{"compound": "CoHf2N2", "space_group": "#139", "method": "r2SCAN", "cell volume (Z = 2) [Å³]": 116.6}
{"compound": "Al2C2Ca", "space_group": "#10", "method": "WC", "cell volume V [Å³]": 72.89, "number of atoms in the cell": 5, "volume per atom [Å³]": 14.58}
{"compound": "AsFeNiO5", "space_group": "#62", "method": "r2SCAN+U", "unit cell volume [Å³]": 371.2, "number of formula units Z": 4}
{"compound": "Fe2Ni3", "space_group": "#12", "method": "r2SCAN", "conventional cell volume (Z = 2) [Å³]": 110.4}